Computed values

[DFT-PBEsol] Ga2At3 (space group I4_1/amd): unit cell volume (20 atoms) = 695.8 Å³
[DFT (LDA)] ordered Al0.5In0.5GaO3 (space group Cm): unit cell volume = 215.0 Å³, number of atoms in the cell = 20, volume per atom = 10.75 Å³
[DFT-PBEsol] BaCa2As2 (space group P-3m1): unit cell volume (Z = 1) = 159.5 Å³, volume per atom = 31.90 Å³
[r²SCAN+rVV10] Sn4TeS3 (space group Pm): unit cell volume = 214.2 Å³, number of formula units Z = 1
[DFT-r2SCAN] HfTiSnO6 (space group P21/c): unit cell volume = 410.4 Å³, number of atoms in the cell = 36
[DFT-r2SCAN] Na5LaP8O24 (space group P422): unit cell volume (38 atoms) = 476.9 Å³
[r²SCAN+rVV10] YNiTiS5 (space group Cm): unit cell volume = 1550 Å³, number of atoms in the cell = 80
[MACE-MPA-0 (machine-learned potential)] Pt7Ni (space group P2/m): unit cell volume = 121.7 Å³, number of formula units Z = 1, volume per atom = 15.22 Å³
[r²SCAN+D3(BJ)] VReS3Te (space group P3m1): unit cell volume = 109.8 Å³, number of atoms in the cell = 6
[DFT-PBEsol] Zr4WN4 (space group I4/m): unit cell volume = 223.5 Å³, number of atoms in the cell = 18, volume per atom = 12.42 Å³
[r²SCAN+rVV10] Rb2BeP2 (space group Cmc2_1): unit cell volume = 498.4 Å³, number of formula units Z = 4
[DFT-PBEsol] Zn4SeS3Cl4 (space group P1): unit cell volume = 268.9 Å³, number of atoms in the cell = 12, volume per atom = 22.41 Å³
[DFT-PBEsol] SrMg2Zn2 (space group I4/mmm): unit cell volume (10 atoms) = 233.9 Å³
[DFT-PBEsol] Pb4Cd2Se3Te3 (space group Cm): unit cell volume = 687.7 Å³, number of formula units Z = 2
[DFT-r2SCAN] Ba3Nb2SnO9 (space group P-3m1): unit cell volume (Z = 1) = 209.4 Å³
[DFT-PBEsol] NaCuO (space group I4/mmm): unit cell volume (Z = 8) = 359.0 Å³, volume per atom = 14.96 Å³